[PBE0] HfO2 [Pca21, No. 29], magnesium–yttrium complex (Mg_Hf–Y_Hf): binding energy (positive if they attract) (Mg_Hf(-2) + Y_Hf(-1) → Mg_Hf–Y_Hf(-3)) = -0.26 eV